Calculated properties

Formula, System, Functional, m_e* [mₑ]
zinc-blende beryllium monosulfide, under an applied pressure of 6 GPa, r2SCAN+D3(BJ), 0.35